First-principles data

r²SCAN+D4 predicts that ZrCl3 (Pmmn) has a volume of the conventional unit cell (16 atoms) of 409.0 Å³ and a volume per atom of 25.56 Å³.
r²SCAN predicts that Al4Sb2O9 (P-3c1) has a unit-cell volume (30 atoms) of 381.6 Å³.
r²SCAN predicts that calcium pyroniobate (P2_1) has a unit cell volume of 559.7 Å³ and a number of formula units Z of 4.
PET-OMat-S+D3(BJ) (machine-learned potential) predicts that YScN2 (R3m) has a cell volume (hexagonal axes) of 193.4 Å³ and a number of formula units Z of 3.